tetragonal tungsten hemiboride (211) surface [I4/mcm, no. 140] by r2SCAN -> work function 4.80 eV
orthorhombic Ga5RhSc6 [Cmmm, no. 65] by r2SCAN -> electrons per atom (filled shells, Ga 4p) 2.4, band centre from the Fermi level (filled shells, Ga 4p) -2.76 eV
triclinic Ag5Au2In5S12O48 (1-10) surface [P-1, no. 2] by r2SCAN (remark: perhaps lowered by a distortion) -> surface energy 0.63 J/m²
monoclinic C10H10N6O [C2/c, no. 15] by r²SCAN+rVV10 -> mean Bader basin volume (C) 9.3 Å³, mean Bader basin volume (H) 4.8 Å³, mean Bader basin volume (O) 22.2 Å³, mean Bader basin volume (N) 13.4 Å³
tetragonal AlCuOSe [P4/nmm, no. 129], p-type transport by HSE06 with spin–orbit coupling -> highest power factor over relaxation time (300 K) 25 ×10¹⁰ W/(m K² s), highest power factor over relaxation time (600 K) 61 ×10¹⁰ W/(m K² s), highest power factor over relaxation time (900 K) 81 ×10¹⁰ W/(m K² s)
monoclinic MnNiAg2O4 [P2/m, no. 10] by r²SCAN+U -> electron density of states mass 1.3 m_e, effective density of conduction states at 300 K 3.8e+19 per cm³, distance to the next conduction band of its spin 0.82 eV, hole mass 1.4 m_e, hole density of states mass 1.9 m_e, effective density of valence states at 300 K 6.7e+19 per cm³
monoclinic mercury(I) tungstate [C2/c, no. 15] by the Bethe-Salpeter equation (on r²SCAN's bands) -> binding energy of the lowest singlet exciton by the Bethe-Salpeter equation 0.382 eV, height of the first bright exciton above the lowest singlet 0.000 meV, separation of the lowest singlet from the first that isn't dark 0.000 meV, total oscillator strength of the first bright exciton 0.22 per nm³, best-polarised oscillator strength of the first bright exciton 0.7 per nm³
hexagonal SnNb4C2S [P-6m2, no. 187] by r2SCAN -> shear modulus 89.2 GPa, Young's modulus 230 GPa, Poisson ratio 0.29, density 7.62 g/cm³, hydrostatic bulk modulus 179 GPa, universal anisotropy index 0.18
cubic AuNi4Sc [F-43m, no. 216], uniaxially strained by +1.2% along [111] by r2SCAN -> lattice constant a 6.767 Å, density 10.22 g/cm³, mean distance to the nearest neighbour 2.517 Å, shortest distance from Au to its first shell of neighbours 2.792 Å, longest distance from Au to its first shell of neighbours 2.954 Å, mean transverse strain -0.329 %; vs experimental value: unstrained AuNi4Sc (MgSnCu4 type, F-43m): a = 6.828 Å (X-ray powder diffraction)
tetragonal Pt6ScU [P4/mmm, no. 123] by r2SCAN -> states at Fermi level with spin-orbit coupling 0.50 per eV per atom
rhombohedral ordered GeTe0.875Se0.125 [R3m, no. 160], at T = 300 K by r²SCAN+rVV10 -> frequency below which heat is carried (50%) 45 cm-1, frequency below which heat is carried (90%) 97 cm-1
cubic K4H3F [Pm-3m, no. 221] by r²SCAN with spin–orbit coupling -> valence split off energy 0.00 eV, valence spin splitting 0.00 meV, valence spin splitting coefficient α 0.00 eV Å, conduction spin splitting 0.00 meV, conduction spin splitting coefficient α 0.00 eV Å
IrAsS [Pca21], electrons by r²SCAN with spin–orbit coupling -> Seebeck coefficient at 900 K (doping 1e+18 per cm³) -591 μV/K, Seebeck coefficient at 900 K (doping 1e+19 per cm³) -394 μV/K, Seebeck coefficient at 900 K (doping 1e+20 per cm³) -208 μV/K, Seebeck coefficient at 900 K (doping 1e+21 per cm³) -108 μV/K
triclinic Ni3CoH6 [P1, no. 1] by r2SCAN -> largest atomic moment 1.62 μB, magnetisation 0.00 T, size of the spin polarisation at Fermi level 0.00 %, lead of parallel spins over the best other order -49 meV per magnetic atom
TlPuSiS4 [P-1] by r²SCAN+rVV10 (remark: One compound that might be among its lowest competing phases, Pu4Si3S12 (structure by analogy, space group R3c, with 38 atoms in its primitive cell), went uncalculated, so the energy above the hull may be too low) -> energy above hull 0.0 meV/atom
orthorhombic CuPd14Sb [Amm2, no. 38] by r2SCAN -> calculated band gap with spin-orbit coupling 0.00 eV